Calculated properties

[r2SCAN+rVV10] non-crystalline H14N22Si64 (density 2.447 g/cm³) (remark: a learned potential made the glass): elastic modulus = 128.234 GPa, average number of nearest neighbors per atom = 3.744, mean bond distance = 2.095 Å, E_form = -0.230 eV atom⁻¹, pressure (−Tr(σ)/3) = 1.609 GPa
[r2SCAN+rVV10] amorphous B70N30 at 2.230 g/cm³ (remark: a learned potential made the glass): elastic modulus = 234.726 GPa, average number of nearest neighbors per atom = 4.045, mean bond distance = 1.635 Å, E_form = -0.421 eV atom⁻¹, pressure (−Tr(σ)/3) = -1.583 GPa
[DFT-r2SCAN] Sr2Au3InGe4 [P-4m2]: Young's modulus E = 63.5 GPa, Poisson's ratio = 0.36, ρ_calc = 8.79 g/cc, bulk modulus of elasticity = 74.1 GPa, ratio of bulk to shear moduli (K/G) = 3.19
[r2SCAN+rVV10] amorphous Si41H33C26 at 2.101 g/cm³ (remark: a learned potential made the glass): elastic modulus = 100.314 GPa, mean bond distance = 1.958 Å, E_form = 0.099 eV atom⁻¹, pressure (−Tr(σ)/3) = -0.535 GPa
[r2SCAN+rVV10] non-crystalline B67N33 (density 3.014 g/cm³) (remark: a learned potential made the glass): elastic modulus = 542.519 GPa, average number of nearest neighbors per atom = 4.403, mean bond distance = 1.640 Å, E_form = -0.457 eV atom⁻¹, pressure (−Tr(σ)/3) = 9.884 GPa
[r2SCAN+rVV10] non-crystalline Si0.25B0.75 (density 2.350 g/cm³) (remark: a learned potential made the glass): elastic modulus = 213 GPa, average number of nearest neighbors per atom = 5.32, mean bond distance = 1.904 Å, E_form = 0.273 eV atom⁻¹, pressure (−Tr(σ)/3) = -3.3 GPa
[r2SCAN+rVV10] non-crystalline H33N23Si44 (density 2.154 g/cm³) (remark: a learned potential made the glass): elastic modulus = 89.976 GPa, average number of nearest neighbors per atom = 3.630, mean bond distance = 1.967 Å, E_form = -0.342 eV atom⁻¹, pressure (−Tr(σ)/3) = 1.105 GPa